Simulation summary

With PET-OMAD-S (machine-learned potential), we obtain for ReTa4 (I4/m) a cell volume V of 169.8 Å³ and a number of atoms in the cell of 10.